Calculated properties

Formula, Space group, Theory, Result
Pd12ZnBi3, P4/mmm, DFT-r2SCAN, mean Bader basin volume (Pd) 16.4 Å³; mean Bader basin volume (Zn) 11.7 Å³; mean Bader basin volume (Bi) 18.5 Å³
Sc2Mg3In, "Fmmm, #69", DFT-r2SCAN, volume 22.8 Å³/atom
neodymium ditelluride (NdTe2), "P4/nmm, #129", r2SCAN+rVV10, elastic constant (C11) 93.6 GPa; elastic constant (C12) 58.1 GPa; elastic constant (C13) 34.8 GPa; elastic constant (C33) 115 GPa; elastic constant (C44) 28.9 GPa; elastic constant (C66) 29.7 GPa
YTaIr2Sb2, "Pmn2_1, #31", DFT-r2SCAN, elastic constant (C11) 249 GPa; elastic constant (C12) 95.8 GPa; elastic constant (C13) 104 GPa; elastic constant (C22) 220 GPa; elastic constant (C23) 94.0 GPa; elastic constant (C33) 241 GPa